Computed values

RhAg₂Cl₆ (space group R-3), nanosheet, 1 layer; DFT (LDA); cleavage energy E_cl: 0.28 J m-2
InPtF₆ (space group C2/m), nanosheet, 2 layers; r2SCAN+rVV10; cleavage energy E_cl: 0.31 J m-2
AsSe₂ (space group C2), nanosheet, 1 layer; rVV10; cleavage energy E_cl: 0.39 J m-2
TaSnTiS₆ (space group Cm), nanosheet, 2 layers; rVV10; cleavage energy E_cl: 0.42 J m-2
CuAsF₅ (space group C2/c), nanosheet, 1 layer; r2SCAN+D3(BJ) (remark: not the ground state); cleavage energy E_cl: 0.29 J m-2
ReSeTe (space group P-1), nanosheet, 1 layer; rVV10; cleavage energy E_cl: 0.42 J m-2
WSnS4 (space group Pmmn), sheet, 4 layers; r2SCAN+rVV10+SOC; cleavage energy E_cl: 0.37 J m-2
In2TeSe (space group Cm), sheet, 4 layers; r2SCAN+D4; cleavage energy E_cl: 0.31 J m-2
ZnLiCl₃ (space group C2/m), nanosheet, 2 layers; r2SCAN+D3(BJ); cleavage energy E_cl: 0.22 J m-2
PtNiS4 (space group P2/m), sheet, 1 layer; rev-vdW-DF2; cleavage energy E_cl: 0.44 J m-2
WMo2O8 (space group P-3m1), sheet, 1 layer; r2SCAN+rVV10; cleavage energy E_cl: 0.58 J m-2
HoSI (space group Pmmn), nanosheet, 1 layer; MACE-MPA-0+D3(BJ) (machine-learned potential); cleavage energy E_cl: 0.19 J m-2
SnSSe (space group C2/c), nanosheet, 2 layers; rVV10; cleavage energy E_cl: 0.39 J m-2
InSbTe₂ (space group P2₁/m), nanosheet, 1 layer; rVV10; cleavage energy E_cl: 0.52 J m-2
ReWTaS₆ (space group Cm), nanosheet, 3 layers; rVV10; cleavage energy E_cl: 0.48 J m-2
GeSb₂Se₄ (space group R3m), nanosheet, 1 layer; rev-vdW-DF2; cleavage energy E_cl: 0.39 J m-2
Ta₇Se₁₂ (space group C2/m), nanosheet, 2 layers; r2SCAN+D3(BJ); cleavage energy E_cl: 0.51 J m-2
TiSn4S9Se (space group Cm), sheet, 2 layers; PET-OMat-S+D3(BJ) (machine-learned potential); cleavage energy E_cl: 0.35 J m-2
PdNa₂Cl₆ (space group R-3), nanosheet, 1 layer; SevenNet-0+D3(BJ) (machine-learned potential) (remark: doubtful); cleavage energy E_cl: 0.27 J m-2
BaSbSe₂F (space group P2₁/c), nanosheet, 1 layer; r2SCAN+D3(BJ); cleavage energy E_cl: 0.33 J m-2
VNICl₃ (space group P-1), nanosheet, 2 layers; PET-OMAD-S+D3(BJ) (machine-learned potential); cleavage energy E_cl: 0.30 J m-2
Mo₂Se₃Te (space group Pm), nanosheet, 2 layers; rVV10; cleavage energy E_cl: 0.45 J m-2
TiHfS₂Se₂ (space group C2/m), nanosheet, 2 layers; rVV10; cleavage energy E_cl: 0.43 J m-2
Sc2Se3 (space group P-3m1), sheet, 2 layers; r2SCAN+D3(BJ); cleavage energy E_cl: 0.30 J m-2
InGaSSe2 (space group R3m), sheet, 2 layers; vdW-DF2; cleavage energy E_cl: 0.27 J m-2
ZrTeSe₄ (space group P2/m), nanosheet, 2 layers; HSE06+D3; cleavage energy E_cl: 0.24 J m-2
SbSe2 (space group R-3m), sheet, 1 layer; r2SCAN+D3(BJ); cleavage energy E_cl: 0.35 J m-2
Sn₄HfSSe₉ (space group Cm), nanosheet, 2 layers; rVV10; cleavage energy E_cl: 0.41 J m-2
PtSn₂S₆ (space group R-3), nanosheet, 1 layer; rev-vdW-DF2; cleavage energy E_cl: 0.29 J m-2
C₃N₂H₄I (space group C2/m), nanosheet, 1 layer; r2SCAN+D4; cleavage energy E_cl: 0.24 J m-2
TiTe (space group P4/nmm), sheet, 2 layers; r2SCAN+D3(BJ); cleavage energy E_cl: 0.67 J m-2
ZnSn₃O₄ (space group Amm2), nanosheet, 1 layer; HSE06+D3; cleavage energy E_cl: 0.32 J m-2